Calculated properties

With phonons at Γ and the response to a field (r²SCAN), we obtain for CuGaSiSe4 [I-4] a static permittivity, as AMSET was given it of 9.8 and a polar phonon's effective energy of 30 meV.
Calculations on ScAsTe3 [Pnma] (temperature: 600, bands: hse06, carriers: holes, doping: 19) with phonons at Γ and the response to a field (r²SCAN+rVV10) yield a static permittivity, as AMSET was given it of 24.2 and a polar phonon's effective energy of 11 meV.
With phonons at Γ and the response to a field (r²SCAN+rVV10), we obtain for Ba2SnTe3 [C2/m] (temperature: 600, bands: hse06, carriers: electrons, doping: 19) a static permittivity, as AMSET was given it of 31.4 and a polar phonon's effective energy of 15 meV.
With phonons at Γ and the response to a field (r²SCAN), we obtain for Ca2Pb [Pnma] (temperature: 600, bands: hse06, carriers: electrons, doping: 19) a static permittivity, as AMSET was given it of 25.5 and a polar phonon's effective energy of 17 meV.